DFT results

IrPtNiAl3 (P4mm) / DFT-PBE / unit cell volume 81.42 Å³ / number of formula units Z 1
Ca2Mn3O8 (No. 12) / DFT-PBEsol (remark: not the ground state) / unit cell volume 294.2 Å³ / number of atoms in the cell 26